Simulation summary

formula; symmetry; case; method; remark; result
Cu2ZnGeSe2S2; Pmn21; electrons; r2SCAN with spin–orbit coupling; The undoped crystal's own electrons and holes change the coefficient by 10 μV/K or more up to 10¹⁸ per cm³ at 900 K, and the second set's often at heavier doping and lower temperature too. Those values hang on the gap, and on giving electrons and holes the same relaxation time. r2SCAN usually makes a gap too narrow. HSE06 gives these bands a gap of 1.45 eV; "Seebeck coefficient at 600 K (doping 1e+18 per cm³) -354 μV/K; Seebeck coefficient at 600 K (doping 1e+19 per cm³) -184 μV/K; Seebeck coefficient at 600 K (doping 1e+20 per cm³) -116 μV/K"
Ga2Na2SeTe3; C2; -; r2SCAN+D3(BJ)+SOC; -; volume 30.9 Å³/atom